Within SevenNet-l3i5 (machine-learned potential), Al in Fm-3m is found to have a unit cell volume of 65.87 Å³ and a number of atoms in the cell of 4.